Formula & Symmetry & Case & Functional & Remark & Result \\
\hline
monoclinic ZrInAgTe3 & P2_1/m, monoclinic & - & r2SCAN+rVV10 & - & NN Ag–Te separation 2.76 Å; NN Zr–Te separation 2.85 Å; NN In–Te separation 3.31 Å \\
Mn5Sn & Cmmm & - & r²SCAN & - & formation energy from the elements 0.0 eV/atom \\
cubic AlPtRhMn & F-43m, cubic & - & PBEsol & doubtful: the cell is unstable against strain in DFT & single-crystal elastic constant C11 169.7 GPa; single-crystal elastic constant C12 226.6 GPa; single-crystal elastic constant C44 117.6 GPa \\
I4/mmm Ca4P2O(001) on P-4m2 InGaAs2(100) [zincblende (110)] & - & - & r2SCAN+rVV10 & - & work of separation 0.692 J/m^2; shortest nearest-neighbour distance across the interface 2.60 Å; interfacial dipole energy -1.40 eV \\
orthorhombic Ra4TeI5 & Immm, orthorhombic & - & r2SCAN+rVV10 & - & real permittivity ε′ at 633 nm 2.7; imaginary part of the dielectric function at 633 nm 0.33 \\
triclinic HgZnGe2P3As & P1, triclinic & - & HSE06 & doubtful: it includes the strain energy of another functional's geometry & formation energy from the elements -0.1 eV/atom \\
MnAu6Al & I4/mmm & - & r²SCAN & - & imaginary part of the interband dielectric function at 3 eV 9.4; imaginary part of the interband dielectric function at 5 eV 5.4 \\
hexagonal CdLiKH4 & P6_3, hexagonal & - & r²SCAN & - & electron effective mass 1.10 m0 \\
hexagonal TiB2 (titanium diboride) & P6/mmm, hexagonal & using the InB2 cell parameters & r²SCAN & - & reflectance (589 nm) 51.80 %; refractive index at 589 nm 2.880; extinction coefficient κ (λ = 589 nm) 2.974; refractive index at 193 nm 1.493; extinction coefficient κ (λ = 193 nm) 2.213 \\
trigonal Ni2PbF6 & P-31m, trigonal & - & HSE06 & - & computed minimum direct energy gap 5.71 eV; computed Eg (with SOC) 5.37 eV \\
orthorhombic Zn3Cs2Te4 & Ibam, orthorhombic & - & r²SCAN & - & volume 35 Å3/atom \\
cubic RhFeSr2O6 & Fm-3m, cubic & - & r2SCAN+U & - & real permittivity ε′ at 633 nm 3.6; imaginary part of the dielectric function at 633 nm 4.0 \\
monoclinic V2Ti2O7 & C2/m, monoclinic & - & r2SCAN+U & - & average Ti Bader charge 2.33 e; average V Bader charge 1.99 e; average O Bader charge -1.23 e \\
MnCo2InC & P4/mmm & - & r²SCAN & - & DOS(EF) 0.38 per eV per atom \\
monoclinic In2Sr5Ba5 & C2/m, monoclinic & - & r²SCAN & - & shear modulus of elasticity 6.4 GPa; E-modulus 16.6 GPa; Poisson's ratio (μ) 0.29; mass per unit volume 3.67 g/cm^3; bulk modulus under hydrostatic loading 12.8 GPa; universal elastic anisotropy (AU) 0.81 \\
hexagonal Pb3La5 & P6_3/mcm, hexagonal & - & r²SCAN & - & electric field gradient Vzz at Pb 17.9 ×10²¹ V/m²; η of the EFG at Pb 0.34 \\
La12Ni6Ga & Im-3 & - & r²SCAN & - & stiffness matrix element C11 59.7 GPa; stiffness matrix element C12 29.6 GPa; stiffness matrix element C44 9.8 GPa \\
KCaScCl6 & P-31c & - & r2SCAN+rVV10 & - & E_hull 4 meV per atom; cohesive energy per atom 4.27 eV/atom; mass per unit volume 2.15 g/cm^3 \\
(110) L12 Mn3Ge surface & Pm-3m, cubic & outermost layer half a layer of Mn, subsurface MnGe & r²SCAN & - & directionally averaged tensile surface stress 0.8 N/m \\
largely disordered BaPt on amorphous ZrO2 with 7 O/nm² between them & - & - & r²SCAN & a learned potential made the glass & metal work function after separation from the dielectric 2.645 eV \\
monoclinic Cr2ZnCuBa2F14 & C2/c, monoclinic & - & r2SCAN+U & - & E_hull 16 meV per atom; mass per unit volume 4.95 g/cm^3 \\
Na2InAlTe4 & I-4 & - & r2SCAN+rVV10 & - & NN Al–Te separation 2.61 Å; NN In–Te separation 2.79 Å; NN Na–Te separation 3.07 Å \\
orthorhombic AlGaPtIrZr2 & Amm2, orthorhombic & - & SOGGA & doubtful: it includes the strain energy of another functional's geometry & excess enthalpy over a mechanical mixture of P-6m2 Zr2Pt2GaAl and P-6m2 Zr2Ir2GaAl 7.030 meV per atom \\
Ba2IrZnN & P4/mmm & - & r2SCAN+rVV10 & - & K0 67 GPa \\
rhombohedral Zn3CdSe2Te2 & R3m, rhombohedral & +2.25% uniaxial deformation along [11-20] & N12 & - & minimum optical phonon frequency ω_min at the Γ point (imaginary modes negative) 28.14 cm-1 \\
orthorhombic ZnPt2Co & Cmmm, orthorhombic & - & r²SCAN & - & mean Bader atomic volume of cobalt 10.2 Å³; mean Bader atomic volume of platinum 17.6 Å³; mean Bader atomic volume of zinc 9.8 Å³ \\
Y8Se3 & R-3m & - & r2SCAN+rVV10 & - & volume 29 Å3/atom \\
tetragonal MnRbP & P4/nmm, tetragonal & - & PBEsol+DMFT & - & largest persistent d-electron local moment in the paramagnet 1.847 μB; largest unscreened (instantaneous) d-shell local moment 2.563 μB \\
(11-1) monoclinic Ag2GeTe3 surface & Cc, monoclinic & outermost layer half a layer of Ag, subsurface Ag and Te, from the bulk band edges & r2SCAN+rVV10 & - & surface EA 5.2 eV \\
rhombohedral AlLuH6 & R-3m, rhombohedral & under 4 GPa & PBEsol & doubtful & electron effective mass 0.26 m0 \\
RbKTl2Te2 & P-3m1 & - & r2SCAN+rVV10 shifted to the HSE06 gap & - & refractive index at 589 nm (E ⊥ c) 3.64; n (E ∥ c, λ = 589 nm) 3.80 \\
tetragonal MnFr2H5 & I4mm, tetragonal & - & r²SCAN & - & antiferromagnetic ordering temperature 13 K; mean-field ordering temperature 32 K; θCW -31 K; bandwidth of the spin-wave dispersion 4.2 meV; maximum spin-wave velocity 2.9 km s⁻¹ \\